{"formula": "Al4 As3 B2 N3", "sg": "P3m1, no. 156", "xc": "rev-vdW-DF2", "cell volume (12 atoms) [Å³]": 163.5}
{"formula": "Ga3 In1 S6", "sg": "R3, no. 146", "xc": "PBE", "cell volume (hexagonal axes) [Å³]": 592.5, "number of formula units Z": 3}
{"formula": "La2 O3", "sg": "C2/m, no. 12", "xc": "PBEsol", "cell volume [Å³]": 159.6, "number of atoms in the cell": 10}
{"formula": "rhombohedral WS2", "xc": "LDA", "cell volume (hexagonal axes) [Å³]": 153.5, "number of formula units Z": 3}
{"formula": "As3 Li1 Si6", "sg": "C2/m, no. 12", "xc": "r²SCAN", "cell volume (40 atoms) [Å³]": 860.8, "volume per atom [Å³]": 21.52}
{"formula": "Au1 Ba2 O3 Sb1", "sg": "P3m1, no. 156", "xc": "r2SCAN+rVV10", "cell volume (7 atoms) [Å³]": 186.3}
{"formula": "Mg2MoO5", "sg": "C2", "xc": "r²SCAN", "cell volume [Å³]": 190.7, "number of atoms in the cell": 16}
{"formula": "NaScO2", "sg": "P63/mmc", "xc": "SCAN", "cell volume [Å³]": 93.48, "number of formula units Z": 2}
{"formula": "In1 Sc2 Te1", "sg": "P6_3/mmc, no. 194", "xc": "LDA", "cell volume [Å³]": 188.9, "number of formula units Z": 2}
{"formula": "Mo2 N4 Ni3", "sg": "R-3m, no. 166", "xc": "r²SCAN", "cell volume (hexagonal axes, Z = 3) [Å³]": 260.6, "volume per atom [Å³]": 9.650}
{"formula": "BiGaO3", "sg": "Cm", "xc": "r2SCANh+SOC", "cell volume (Z = 2) [Å³]": 129.9}
{"formula": "C2 Ta1 Zr1", "sg": "R-3m, no. 166", "xc": "PBE", "cell volume (hexagonal axes) [Å³]": 290.1, "number of formula units Z": 6}